{"compound": "trigonal GaIO6Sn", "space_group": "P312", "method": "DFT (PBEsol)", "hole conductivity effective mass (directional harmonic mean) [mₑ]": 0.476, "G_VRH [GPa]": 42.54, "VRH-averaged elastic modulus E [GPa]": 111.7, "elastic stiffness constant C11 [GPa]": 210.2, "elastic stiffness constant C12 [GPa]": 108.7}
{"compound": "MgCo2Zn3Si2", "space_group": "P3m1", "method": "DFT (PBEsol)", "formation energy from the elements [eV/atom]": -0.29}